Computed values

formula	space group	functional	result
Zr2TiN2	C2/m	r²SCAN	second-order elastic constant C11 406 GPa; second-order elastic constant C12 94.9 GPa; second-order elastic constant C13 121 GPa; second-order elastic constant C22 386 GPa; second-order elastic constant C23 122 GPa; second-order elastic constant C33 363 GPa
Tl6SeI4	P4/mnc	r²SCAN+rVV10	second-order elastic constant C11 27.3 GPa; second-order elastic constant C12 10.0 GPa; second-order elastic constant C13 9.4 GPa; second-order elastic constant C33 34.1 GPa; second-order elastic constant C44 11.1 GPa; second-order elastic constant C66 11.9 GPa
Na3NpO4	Fmmm	r²SCAN	second-order elastic constant C11 150 GPa; second-order elastic constant C12 41.0 GPa; second-order elastic constant C13 61.5 GPa; second-order elastic constant C22 88.0 GPa; second-order elastic constant C23 36.2 GPa; second-order elastic constant C33 181 GPa
CsKTe5	Cm	r²SCAN+rVV10	second-order elastic constant C44 6.4 GPa; second-order elastic constant C55 12.9 GPa; second-order elastic constant C66 13.1 GPa; second-order elastic constant C15 -4.8 GPa; second-order elastic constant C25 -5.2 GPa; second-order elastic constant C35 4.0 GPa
Ho5Au2Sb	I4/mcm	r²SCAN	second-order elastic constant C11 106 GPa; second-order elastic constant C12 56.0 GPa; second-order elastic constant C13 58.6 GPa; second-order elastic constant C33 95.5 GPa; second-order elastic constant C44 43.8 GPa; second-order elastic constant C66 20.1 GPa
K3SnSe3	P21/c	r²SCAN+rVV10	second-order elastic constant C44 10.8 GPa; second-order elastic constant C55 12.7 GPa; second-order elastic constant C66 11.5 GPa; second-order elastic constant C15 0.5 GPa; second-order elastic constant C25 -0.1 GPa; second-order elastic constant C35 3.2 GPa
ZrTiFe4	F-43m	r²SCAN	second-order elastic constant C11 235 GPa; second-order elastic constant C12 94.9 GPa; second-order elastic constant C44 97.9 GPa
Ba3WO6	P-1	r²SCAN	second-order elastic constant C11 133 GPa; second-order elastic constant C12 62.6 GPa; second-order elastic constant C13 75.9 GPa; second-order elastic constant C22 110 GPa; second-order elastic constant C23 55.8 GPa; second-order elastic constant C33 148 GPa
Hf2Si	I4/mcm	r²SCAN	second-order elastic constant C11 275 GPa; second-order elastic constant C12 89.2 GPa; second-order elastic constant C13 79.4 GPa; second-order elastic constant C33 288 GPa; second-order elastic constant C44 129 GPa; second-order elastic constant C66 97.0 GPa
TiIr	Cmmm	r²SCAN	second-order elastic constant C11 367 GPa; second-order elastic constant C12 201 GPa; second-order elastic constant C13 146 GPa; second-order elastic constant C22 383 GPa; second-order elastic constant C23 144 GPa; second-order elastic constant C33 444 GPa
LuNiGa2	Cmcm	r²SCAN	second-order elastic constant C11 201 GPa; second-order elastic constant C12 72.4 GPa; second-order elastic constant C13 107 GPa; second-order elastic constant C22 180 GPa; second-order elastic constant C23 51.5 GPa; second-order elastic constant C33 177 GPa
La2RhZn2	C2/m	r²SCAN	second-order elastic constant C11 78.5 GPa; second-order elastic constant C12 47.7 GPa; second-order elastic constant C13 41.7 GPa; second-order elastic constant C22 88.5 GPa; second-order elastic constant C23 47.0 GPa; second-order elastic constant C33 84.8 GPa
RhPtBi2	P-3m1	r²SCAN	second-order elastic constant C11 159 GPa; second-order elastic constant C12 103 GPa; second-order elastic constant C13 88.2 GPa; second-order elastic constant C33 210 GPa; second-order elastic constant C44 39.7 GPa; second-order elastic constant C14 1.1 GPa
Ba2CaSn2Sb4	C2/m	r²SCAN+rVV10	second-order elastic constant C46 -2.3 GPa
Fe2VGe	Fm-3m	r²SCAN	second-order elastic constant C11 279 GPa; second-order elastic constant C12 133 GPa; second-order elastic constant C44 132 GPa
TiNi2Ir	P4/mmm	r²SCAN	second-order elastic constant C11 358 GPa; second-order elastic constant C12 210 GPa; second-order elastic constant C13 175 GPa; second-order elastic constant C33 332 GPa; second-order elastic constant C44 164 GPa; second-order elastic constant C66 156 GPa